Simulation summary

formula  symmetry  theory  result
Y2Co2In3  C2/m  r2SCAN  Co–In nearest-neighbor distance 2.61 angstrom; Y–Co nearest-neighbor distance 2.95 angstrom
cadmium tin diarsenide  P-4m2  r²SCAN+rVV10  Cd–As nearest-neighbor distance 2.62 angstrom; Sn–As nearest-neighbor distance 2.63 angstrom
Ir3Ru2Gd2B4  Fmmm  r2SCAN  Ir–B nearest-neighbor distance 2.12 angstrom; Ru–B nearest-neighbor distance 2.21 angstrom; Gd–Ir nearest-neighbor distance 3.06 angstrom
SnCu3Sr2Ge4  P-4m2  r2SCAN  Cu–Ge nearest-neighbor distance 2.45 angstrom; Sn–Ge nearest-neighbor distance 2.71 angstrom; Sr–Ge nearest-neighbor distance 3.27 angstrom
GaY2S  R-3m  r2SCAN  Y–S nearest-neighbor distance 2.80 angstrom; Y–Ga nearest-neighbor distance 2.94 angstrom
Ca2Pd3GaAl4  P-4m2  r2SCAN  Pd–Al nearest-neighbor distance 2.50 angstrom; Ga–Al nearest-neighbor distance 2.56 angstrom; Ca–Al nearest-neighbor distance 3.22 angstrom
C5H4O2N2  P2_1/m  r²SCAN+rVV10  H–O nearest-neighbor distance 1.05 angstrom; C–H nearest-neighbor distance 1.08 angstrom; C–O nearest-neighbor distance 1.22 angstrom; C–N nearest-neighbor distance 1.33 angstrom
Y2CuSi2  C2/m  r2SCAN  Cu–Si nearest-neighbor distance 2.43 angstrom; Si–Si nearest-neighbor distance 2.48 angstrom; Y–Si nearest-neighbor distance 2.93 angstrom
InSc3CN  P-3m1  r2SCAN  Sc–C nearest-neighbor distance 2.20 angstrom; Sc–N nearest-neighbor distance 2.21 angstrom; Sc–In nearest-neighbor distance 3.18 angstrom
Sn2PtNiLa  P2_1/m  r2SCAN  Ni–Sn nearest-neighbor distance 2.52 angstrom; Pt–Sn nearest-neighbor distance 2.68 angstrom; La–Ni nearest-neighbor distance 2.99 angstrom
YbSmS3  Cmcm  r2SCAN  Yb–S nearest-neighbor distance 2.62 angstrom; Sm–S nearest-neighbor distance 2.76 angstrom
Pa3BiRb4O12  Im-3m  r2SCAN  Bi–O nearest-neighbor distance 2.15 angstrom; Pa–O nearest-neighbor distance 2.17 angstrom; Rb–O nearest-neighbor distance 3.07 angstrom
Ga2CoSc2  C2/m  r2SCAN  Co–Ga nearest-neighbor distance 2.34 angstrom; Sc–Co nearest-neighbor distance 2.73 angstrom
LaFeSi  Pnma  r2SCAN  Fe–Si nearest-neighbor distance 2.51 angstrom; La–Fe nearest-neighbor distance 2.98 angstrom
Pu3CeK4O12  P-1  r2SCAN  Pu–O nearest-neighbor distance 2.00 angstrom; Ce–O nearest-neighbor distance 2.20 angstrom; K–O nearest-neighbor distance 2.95 angstrom
Np2K5F12  C2/m  r2SCAN  Np–F nearest-neighbor distance 2.27 angstrom; K–F nearest-neighbor distance 2.57 angstrom